r2SCAN+SOC run on Ba5AuZn4 (P4/mmm) finished: conventional cell volume (Z = 1) = 333.4 Å³
r2SCAN run on CoPdCu6 (Fm-3m) finished: unit cell volume = 385.0 Å³, number of atoms in the cell = 32
r2SCAN run on Sr8N4Se (F-43m) finished: volume of the unit cell (Z = 4) = 1477 Å³
r2SCAN run on Nb5Ru4B (P2_1/m) finished: conventional cell volume (80 atoms) = 1192 Å³
r2SCAN run on Li2ScTl (Fm-3m) finished: volume of the unit cell (Z = 4) = 284.8 Å³
rigid-ion Morse (force field) run on ilmenite-type MnGeO3 finished: conventional cell volume (hexagonal axes) = 316.0 Å³, number of atoms in the cell = 30
HSE06 run on bcc In finished: unit cell volume = 54.10 Å³, number of atoms in the cell = 2
r2SCAN run on Sm2Mn2Co15 (R-3m) finished: unit cell volume (hexagonal axes, 57 atoms) = 743.9 Å³
PET-MAD-S 1.6 (machine-learned potential) run on Be3CuSe2Te2 (C2) finished: volume of the conventional unit cell (16 atoms) = 327.9 Å³
PBEsol run on TaNb5Ir2 (P-4m2) finished: unit cell volume = 133.5 Å³, number of atoms in the cell = 8
r2SCAN run on Hf2Ti3Sb2 (C2/m) finished: volume of the unit cell (Z = 2) = 284.2 Å³
r2SCAN run on ScAuGe (P6_3mc) finished: unit cell volume (Z = 2) = 111.9 Å³
r2SCAN+D3(BJ) run on Y2Ag2SeSTe2 (Cm) finished: volume of the conventional unit cell (16 atoms) = 416.6 Å³
r2SCAN run on YZn11Al (C2/m) finished: unit cell volume (Z = 2) = 397.5 Å³
rev-vdW-DF2 run on TiMn2Se6 (P-3m1) finished: unit cell volume (9 atoms) = 183.6 Å³
AM05 run on Sc2Co3Ge (P63/mmc) finished: unit cell volume = 161.8 Å³, number of atoms in the cell = 12, volume per atom = 13.49 Å³
PET-OMat-S (machine-learned potential) run on Ni8Al4Bi3Sb (Cm) finished: unit-cell volume = 499.9 Å³, number of formula units Z = 2
r2SCAN run on Sc2Zn2In (P4/mbm) finished: unit cell volume (Z = 2) = 192.8 Å³
PBE run on Pb3HfSn2O9 (P4/mmm) finished: conventional cell volume (Z = 1) = 212.1 Å³
PBEsol run on Cd2Hg2MgZn5Se10 (Pm) finished: unit-cell volume = 503.4 Å³, number of formula units Z = 1
r2SCAN run on Ca4Al6O13 (I-43m) finished: unit cell volume (Z = 2) = 680.3 Å³, volume per atom = 14.79 Å³
r2SCAN+rVV10 run on C27H18Br2 (C2) finished: unit cell volume (Z = 2) = 1070 Å³, volume per atom = 11.38 Å³
PET-OMAD-S (machine-learned potential) run on stannite BeCu2SnSe4 (I-42m) finished: unit cell volume (Z = 2) = 336.6 Å³
r2SCAN run on Cd3SSeTe (Cc) finished: cell volume V (Z = 4) = 709.3 Å³